{"formula": "Mg2RuGa3", "sg": "R-3m", "case": "-2% biaxial strain in the (0001) plane", "xc": "HSE06", "density of states within about 0.2 eV of the Fermi level [states/eV per atom]": 0.266, "energy relative to the unstrained cell [meV/atom]": 7.757, "mean in-plane stress, positive in tension [GPa]": -4.009}
{"formula": "MgGeN2", "sg": "No. 122", "xc": "r²SCAN", "remark": "signs depend on the cell's orientation", "second-harmonic coefficient (d14) [pm/V]": 3.92}
{"formula": "ordered Ba0.5Sr3.5MnTi3O12", "sg": "No. 38", "xc": "r²SCAN+U", "bulk modulus [GPa]": 181}
{"formula": "Mn16SiC4", "sg": "No. 12", "xc": "r²SCAN", "resistivity times mean free path along worst axis [×10⁻¹⁶ Ω m²]": 82.2}
{"formula": "perovskite CaHfO3", "xc": "r²SCAN+rVV10", "magnetic moment [μB per atom]": 0.0}
{"formula": "ordered Ga0.5Al1.5O3", "sg": "No. 148", "case": "Mg-for-Ga substitution", "xc": "r²SCAN with HSE06 band edges", "remark": "further charges may be stable", "zero phonon line (electron capture at charge 0) [eV]": 5.32, "relaxation energy (electron capture at charge 0) [eV]": 1.42, "mean phonon energy (electron capture at charge 0) [meV]": 73, "lower bound on the Huang Rhys factor (electron capture at charge 0)": 19.3, "classical barrier to nonradiative capture (electron capture at charge 0) [eV]": 2.69, "emission peak if radiative (electron capture at charge 0) [eV]": 3.90}
{"formula": "V3Te2", "sg": "No. 139", "xc": "HSEsol", "density of states within about 0.4 eV of the Fermi level [states/eV per atom]": 0.516}
{"formula": "Bi25GaO39", "sg": "No. 1", "case": "Sn-for-Bi substitution, 1a site at x = 0.25, y = 0.07, z = 0.58, growth conditions giving the lowest defect formation energy", "xc": "r²SCAN with HSE06 band edges", "formation energy with Fermi level at valence band top (charge +1) [eV]": -0.65, "formation energy with Fermi level at valence band top (charge 0) [eV]": 1.62, "formation energy with Fermi level at valence band top (charge -1) [eV]": 2.86}